rubidium hafnium chloride (P-3m1) / DFT (r2SCAN) / volume of the unit cell (9 atoms): 259.9 Å³ / volume per atom: 28.88 Å³
La5CuIn4 (P4/mmm) / DFT (r2SCAN) / volume of the unit cell: 295.0 Å³ / number of formula units Z: 1